r2SCAN+U+rVV10 and HSE06 predicts that H7 N2 O5 P1 V1 in P2₁ has a C46 of 10.5 GPa.
r2SCAN meta-GGA predicts that ordered Mg₀.₅Zn₀.₅S₀.₇₅Te₀.₂₅ in Amm2 (at a pressure of 4 GPa) has a lowest ω_opt(Γ) (< 0 if imaginary) of 46.18 cm⁻¹.
PET-OMat-S (machine-learned potential) gives ordered Zn₀.₅Hg₀.₅Se₀.₂₅Te₀.₇₅ in Pmm2 a Debye temperature from elastic wave velocities of 171.5 K.
r2SCAN meta-GGA gives Cd3 Co2 La4 in P2/m an unscreened plasma frequency of 2.17 eV, an RMS Fermi velocity of 2.52 ×10⁵ m/s, a λ × ρ_0 of 28.6 ×10⁻¹⁶ Ω m², a plasma frequency along the direction where it is lowest of 1.78 eV, an ω_p,max of 2.64 eV and a resistivity scaling figure of merit ρλ for the best axis of 19.4 ×10⁻¹⁶ Ω m².
r2SCAN+rVV10 predicts that As1 F1 Se2 Sr1 in P4/nmm has a magnitude of the As quadrupole coupling constant of 67.4 MHz, a highest NQR transition frequency for As of 33.7 MHz, a main component V_zz of the EFG tensor at F of 1.54 ×10²¹ V/m² and a η_Q(F) of 0.00.
HSE06 hybrid DFT predicts that a neutral Hf monovacancy (V_Hf) in C1 Hf2 Ru6 in Fm3̄m (36-atom cell, chemical potentials of the pure elements) (remark: doubtful: it includes the strain energy of another functional's geometry) has an E_f of 7.13 eV.
r2SCAN meta-GGA gives P2 Rh5 Sn1 Y1 in P4/mmm an imaginary dielectric function ε_2 (interband only) at 3 eV of 13 and an imaginary dielectric function ε_2 (interband only) at 5 eV of 7.6.
r2SCAN meta-GGA predicts that Au1 Rh2 Sc6 in Immm has a C_abs/V of a small sphere in water (400–700 nm) of 18 μm²/μm³ and a C_abs/V of a small sphere in water (700–1350 nm) of 4.9 μm²/μm³.
r2SCAN+rVV10 predicts that ordered Cs₀.₅K₁.₅O in Pn3̄m has an E_above_hull of 58 meV atom⁻¹, an E_coh of 2.69 eV/atom and a mass density of 3.32 g/cc.
PET-MAD-S 1.6 (machine-learned potential) predicts that Bi1 Hf1 Sb1 in P4/nmm (1/1 superlattice) has a Voigt–Reuss–Hill shear modulus of 32.63 GPa, a modulus of elasticity (Hill average) of 86.61 GPa, an elastic stiffness coefficient c11 of 118.1 GPa, an elastic stiffness coefficient c12 of 90.83 GPa, an elastic stiffness coefficient c13 of 44.49 GPa and an elastic stiffness coefficient c33 of 156.5 GPa.
HSE06+SOC gives the Al₀.₂₅In₀.₇₅As/In₀.₈₇₅Al₀.₁₂₅As₀.₉₃₇₅P₀.₀₆₂₅ interface, coherently strained to (001)-oriented InP a conduction band offset of In0.875Al0.125As0.9375P0.0625 with respect to Al0.25In0.75As of -0.147 eV, a valence band offset of Al0.25In0.75As with respect to In0.875Al0.125As0.9375P0.0625 of -0.075 eV, a computed band gap of Al0.25In0.75As of 0.878 eV and a computed band gap of In₀.₈₇₅Al₀.₁₂₅As₀.₉₃₇₅P₀.₀₆₂₅ of 0.657 eV.
r2SCAN+rVV10 gives Pnma NiGe(001) on R-3m NaInS2(10-14) a shortest interatomic distance across the interface of 2.37 angstrom and an interface dipole potential of 0.822 eV.
r2SCAN meta-GGA gives Ir1 La1 Rh1 Y1 in F4̄3m an imaginary dielectric function ε_2 (interband only) at 0.5 eV of 91, an imaginary dielectric function ε_2 (interband only) at 0.75 eV of 55, an imaginary dielectric function ε_2 (interband only) at 1 eV of 38, an imaginary dielectric function ε_2 (interband only) at 1.25 eV of 27, an imaginary dielectric function ε_2 (interband only) at 1.5 eV of 20 and an imaginary dielectric function ε_2 (interband only) at 2 eV of 15.
r2SCAN+rVV10 predicts that amorphous Ta₀.₇Ti₀.₃Ox (remark: a learned potential made the glass; this method failed its lab check; its conductivities tend to be low) has an Allen–Feldman thermal conductivity κ_AF at T = 100 K of 0.368 W/(m·K), an Allen–Feldman thermal conductivity κ_AF at T = 150 K of 0.507 W/(m·K), an Allen–Feldman thermal conductivity κ_AF at T = 200 K of 0.609 W/(m·K), an Allen–Feldman thermal conductivity κ_AF at T = 250 K of 0.685 W/(m·K), an Allen–Feldman thermal conductivity κ_AF at T = 400 K of 0.814 W/(m·K) and an Allen–Feldman thermal conductivity κ_AF at T = 500 K of 0.858 W/(m·K).
DFT-LDA predicts that Au4 Nb1 V3 in I4/mmm (remark: doubtful: the run may have ended in a false, metastable or unconverged electronic or spin state) has a largest single-site spin moment (m_max) of 0.000 Bohr magnetons.
r2SCAN+SOC gives Be1 Cl4 K2 in P2₁/m a r2SCAN gap with SOC of 6.36 eV.